Simulation summary

| Crystal | Symmetry | System | Theory | Lattice thermal conductivity within one 100 nm grain (a) [W/(m K)] | Lattice thermal conductivity within one 100 nm grain (b) [W/(m K)] | Lattice thermal conductivity within one 100 nm grain (c) [W/(m K)] |
|---|---|---|---|---|---|---|
| Pt2Se3S | P-3m1 | at 300 K | r2SCAN+rVV10 | 21 | 21 | 1.2 |
| LaVO4 | No. 14 | at 600 K | r2SCAN meta-GGA | 1.6 | 1.3 | 1.4 |
| Cs3Sr2USe6 | No. 12 | at 600 K | r2SCAN+rVV10 | 0.64 | 0.61 | 0.54 |
| Sr3Fe2O4Cl2 | No. 139 | at 600 K | r2SCAN+U | 2.2 | 2.2 | 0.65 |